| Crystal | Space group | Case | Method | Remark | Result |
|---|---|---|---|---|---|
| Cs2TeCl6(110) (Fm-3m) covered by ScAlO3(001) (Pnma) | - | - | r2SCAN+rVV10 | - | W_sep 0.404 J/m^2; smallest cross-interface atomic separation 2.55 Å; interface dipole (ID) 0.848 eV |
| MgTiRhGa | F-43m | - | r2SCAN | - | Fröhlich α (electrons) 0.563; electron polaron binding energy 17 meV; polaron mass for electrons 1.8 m_0; dimensionless Fröhlich hole–phonon coupling constant 0.459; binding energy of the hole polaron 13 meV; effective mass of the hole polaron 1.2 m_0 |
| Ba3PdSn2O9 | P-3m1 | at 300 K | r2SCAN | - | a-axis κph within one 100 nm crystallite 2.6 W/mK; intragrain lattice thermal conductivity along b for a grain size of 100 nm 2.6 W/mK; c-axis lattice thermal conductivity of a single 100 nm grain 2.0 W/mK |
| Li4FeSbTe2O12 | P1 | - | r2SCAN+U | - | absolute value of the spin moment μS at the Fe site (SOC included) 3.98 Bohr magnetons |
| RaAl2Br8 | P2/c | - | r2SCAN+rVV10 | - | exfoliation energy 8.5 meV Å⁻²; E_exf per atom 37 meV atom⁻¹; monolayer ionization energy 7.61 eV; electron affinity of an isolated layer 2.48 eV |
| hawleyite (CdS) | - | interstitial Na atom | a hydrogen-like model (on r2SCAN's band mass) | a hydrogen-like estimate | EC − ED 0.03 eV; distance of the deepest charge transition level from the closer band edge 0.03 eV |
| HfSeH2 | R-3m | -3% biaxial strain in the (0001) plane | MACE-MPA-0+D3(BJ) (machine-learned potential) | - | elastic strain energy 20.54 meV atom⁻¹; average in-plane stress (tensile positive) -9.223 GPa |
| Ba2H3Br | P-3m1 | - | r2SCAN | - | compression modulus 32 GPa |
| Rb7NaZn2O6 | P-1 | - | r2SCAN | - | second-order elastic constant C45 1.2 GPa; second-order elastic constant C46 -0.5 GPa; second-order elastic constant C56 0.7 GPa |
| rock-salt ScS | Fm-3m | - | Meep, on r2SCAN | - | wire-grid polarizer extinction ratio at 365 nm 1.8 dB; wire-grid transmission for the passed polarisation at 365 nm 86 % |
| RbPrSe2 | R-3m | +0.8% biaxial strain in the (10-10) plane | PBEsol | - | magnetic moment 0.50 μB/atom |
| Y8SiSe4S3(10-11) | R-3m | terminated by half a plane of Y over 2 Y and SiSe2S | r2SCAN | - | electron work function 3.17 eV |